Simulation summary

GePdS [Pca2$_{1}$]
functional: r2SCAN
energy offset between the first and second valence bands: 0.00 eV

La$_{7}$Nb$_{3}$O$_{30}$W$_{4}$ [P$\bar{1}$]
functional: r2SCAN
energy offset between the first and second valence bands: 0.01 eV

BeRbScSe$_{3}$ [P2$_{1}$/m]
functional: r2SCAN+rVV10
energy offset between the first and second valence bands: 0.04 eV

C$_{8}$H$_{8}$N$_{2}$O$_{2}$ [P$\bar{1}$]
functional: r2SCAN+rVV10
energy offset between the first and second valence bands: 0.00 eV

Ir2Cd3H12 [P1]
functional: r2SCAN
energy offset between the first and second valence bands: 0.33 eV

AcCrO₄F [C2/m, no. 12]
functional: r2SCAN
energy offset between the first and second valence bands: 0.14 eV

GeO$_{4}$PbRb$_{2}$ [Pmmn]
functional: r2SCAN
energy offset between the first and second valence bands: 0.00 eV

C18H10Cl2N4O4 [P-1]
functional: r2SCAN+rVV10
energy offset between the first and second valence bands: 0.14 eV

Al$_{2}$SbTe$_{4}$ [P4/nnc]
functional: r2SCAN+rVV10
energy offset between the first and second valence bands: 0.00 eV

AuLaSnTe$_{3}$ [Cmcm]
functional: r2SCAN+rVV10
energy offset between the first and second valence bands: 0.13 eV

GaO$_{3}$PS [P1]
functional: r2SCAN
energy offset between the first and second valence bands: 0.84 eV

AgBrCl$_{2}$Li$_{2}$ [Cmc2$_{1}$]
functional: r2SCAN
energy offset between the first and second valence bands: 0.00 eV